{"compound": "Sm2USe5", "space_group": "Pnma", "method": "r2SCAN+rVV10", "size of the spin moment μ_S per uranium atom with spin-orbit interaction, neglecting 4f moments [μB]": 1.86, "total spin magnetization (SOC included, 4f moments excluded) [μB per formula unit]": 0.09}